First-principles data

Compound; Space group; System; Functional; Remark; Result
InICl2; #2; -; r2SCAN+rVV10; -; chlorine 3p band centre (filled states only, valence band top at zero) -2.17 eV
Cs2AgLaCl6; Fm-3m; -; a fit to the RPA's screening (on r2SCAN's bands); -; inverse range of the dielectric screening 1.24 Å⁻¹
Ce2Ni3ZnSi4; #115; -; r²SCAN; -; "largest atom-resolved magnetic moment 0.66 Bohr magnetons; magnetic polarization J 0.00 T; absolute value of the spin polarization at EF 0.00 %; energy change from FM to the most stable non-FM ordering -9 meV per magnetic atom"
Ca2LaNbO6; #146; antisite La on the Nb sublattice; r2SCAN with HSE06 band edges; further charges may be stable; "no. of unpaired electrons for defect charge -1 1; no. of unpaired electrons for defect charge -2 0.00"
CaZn2Al2; #139; -; HSE06; -; density of states within about 0.2 eV of the Fermi energy 0.294 states/eV per atom
BN (0001) (P63/mmc)/InN (10-10) (P63mc); -; -; r2SCAN+rVV10 with HSE06 band edges; -; "ΔEv (BN relative to InN) -0.588 eV; ΔEc (BN relative to InN) 4.24 eV"
InGa3AsSb3; #160; under biaxial strain of -4.5% in the (0001) plane; r²SCAN; -; mean atomic volume 27.0 A^3/atom
Mn2CoPo3; #194; -; r²SCAN; -; mean atomic volume 25.0 A^3/atom
HfTi2Al3; #65; -; r²SCAN; -; total magnetic moment per atom 0.00 μ_B/atom
NbVTe4; P2/m; -; r2SCAN+rVV10; -; "EFG tensor eigenvalue Vzz for V -3.71 ×10²¹ V/m²; V-site field-gradient asymmetry parameter 0.32; magnitude of e²qQ/h at the V site 4.67 MHz; maximum vanadium nuclear quadrupole resonance (NQR) frequency 0.990 MHz"
PbMgIn2Br6; R3; -; r2SCAN shifted to the HSE06 gap+SOC; -; "direct absorption onset at α = 1 μm⁻¹ 3.17 eV; computed blueshift of the absorption onset from the bandgap 0.15 eV; direct absorption onset at α = 10 μm⁻¹ 3.36 eV; direct contribution to the absorption coefficient at 589 nm 0.00 per μm; theoretical maximum power conversion efficiency of a 0.5 μm thick solar cell from direct absorption 2.7 %"
Au2In2Sb; P-3m1; -; GGA-PBEsol; -; mean atomic volume 23.5 A^3/atom
VNiSb; #129; -; r²SCAN; -; "occupation n_3d per V atom 4.0; V 3d-band center vs. EF (occupied states) -1.88 eV; occupation n_3d per Ni atom 8.9; Ni 3d-band center vs. EF (occupied states) -2.03 eV; occupation n_5s per Sb atom 1.7; Sb 5s-band center vs. EF (occupied states) -10.03 eV"
C16H20Cl2FeMnN6O2; #2; -; r2SCAN+rVV10; -; "magnetic moment on the manganese atom 4.27 Bohr magnetons; magnetic moment on the chlorine atom 0.03 Bohr magnetons"
NiIrAs; #129; -; HSE06; -; computed band gap with SOC 0.00 eV
InAl3P4; #25; -; HISS; -; computed VBM–CBM gap 2.45 eV
NaRaRhF6; #149; -; r²SCAN; -; mean atomic volume 17.4 A^3/atom
Pt3Si (110) (C2/m) contact to BeS (110) (F-43m); -; -; r2SCAN+rVV10 with HSE06 band edges; this method failed a lab check: a barrier's change between two metals on one substrate; "n-type Schottky barrier height 1.86 eV; p-type Schottky barrier height 2.22 eV"
InAl3Sb4; #215; -; r2SCAN+rVV10; -; "In RMS displacement per axis at 298 K 0.112 angstrom; Al RMS displacement per axis at 298 K 0.107 angstrom; Sb RMS displacement per axis at 298 K 0.101 angstrom"
In2WO6; #136; -; r²SCAN; -; B0 196 GPa
Nb3Co2Mg3; #189; -; GGA-PBEsol; -; "density of states within about 0.2 eV of the Fermi energy 0.726 states/eV per atom; GH 44.82 GPa; Hill Young's modulus EH 120.6 GPa; elastic stiffness coefficient c11 195.4 GPa; elastic stiffness coefficient c12 94.42 GPa; elastic stiffness coefficient c13 94.64 GPa"
MnRu3; P63/mmc; (10-10) surface; r²SCAN; -; work function 4.61 eV
ZnIn2SnO6; R3; -; r²SCAN; -; "mean linear CTE at 300 K 7.5 ppm/°C; mean αL (300–1000 K) 8.8 ppm/°C; mean linear CTE at 300 K (full QHA) 7.8 ppm/°C; Gruneisen constant at 300 K 1.31; thermal pressure coefficient at 300 K 3.6 MPa/K; relative volume increase due to zero-point motion 0.67 % of volume"
C10H24Cu2N4O8; #2; at 4 gigapascals; TPSS; "not the ground state; doubtful"; me* 3.14 m0
Cd2HgZnSe4; P3m1; -; r²SCAN; -; "lowest zone-centre optic mode frequency (negative when imaginary) 20.91 cm-1; average κL at 300 K 1.479 W/(m·K); lattice thermal conductivity κ⊥ (normal to c) at 300 K 1.728 W/(m·K); c-axis lattice thermal conductivity at 300 K 0.983 W/(m·K); κl,avg (300 K, no isotope scattering) 1.493 W/(m·K)"
BaRh3Ga2; #191; -; r²SCAN; -; (ρλ)_max (worst transport axis) 26.5 ×10⁻¹⁶ Ω m²
PtCoO2 delafossite; -; substitutional Ag on the Pt site, sublattice concentration 1/7; WC; doubtful: the average over energy may be far from the value at the Fermi level itself, and can even change the other way; density of states within about 0.4 eV of the Fermi energy 0.310 states/eV per atom
TaZn2; P63/mmc; (10-10) surface, ending in 2 Zn over Ta2Zn; r²SCAN; -; work function 4.48 eV
ThFePN; #129; -; r²SCAN; -; "minimum thorium–nitrogen bond distance d_min 2.32 angstrom; minimum iron–phosphorus bond distance d_min 2.33 angstrom"
GaAl3N4; #6; antisite N on the Ga sublattice; r2SCAN with HSE06 band edges; -; "charge-state transition level (2+/1+) referenced to the VBM 1.05 eV; charge-state transition level (2+/1+) under the CBM 3.88 eV; charge-state transition level (1+/0) referenced to the VBM 2.38 eV; donor ionization energy (1+/0) 2.55 eV; acceptor ionization energy (0/1−) 2.53 eV; charge-state transition level (0/1−) under the CBM 2.40 eV"
Fe2Nb2O7; #12; (010) surface, film thickness 8.1 Å; HSE06; -; computed VBM–CBM gap 2.95 eV
Y2IrO5; #12; -; r²SCAN; -; total magnetic moment per atom 0.00 μ_B/atom